DFT results

NbPd2Cu (I4/mmm) by r²SCAN -> distance to the convex hull 40 meV atom⁻¹, crystal binding energy relative to isolated atoms 4.92 eV per atom, DOS(EF) 0.51 per eV per atom, band value of the electronic specific heat coefficient 4.84 mJ/(mol K²), mass density 10.5 g/cm³